orthorhombic Y₂NiAs [#38] / r²SCAN / resistivity times mean free path along worst axis 35.1 ×10⁻¹⁶ Ω m²
monoclinic C₁₄H₁₉ClO [#11] / r2SCAN+rVV10 / field gradient Vzz (O) -18.0 ×10²¹ V/m² / field gradient's asymmetry (O) 0.28 / quadrupole coupling size (O) 11.2 MHz / highest NQR line (O) 3.30 MHz / field gradient Vzz (Cl) 33.3 ×10²¹ V/m² / field gradient's asymmetry (Cl) 0.02
double perovskite Sr₂AlNbO₆, under biaxial strain of +1.5% in the (001) plane / HSE06+BSE / binding energy of the lowest direct exciton 0.681 eV / refractive index at 589 nm with excitons 2.186
rhombohedral InZr₄Te₈ [#166] / Ziman's formula (on r2SCAN's electron-phonon coupling, with PBEsol's spin-orbit correction) / rise of the phonon-limited resistivity with temperature at 300 K in r2SCAN, with any correction for spin-orbit coupling 0.346 % per K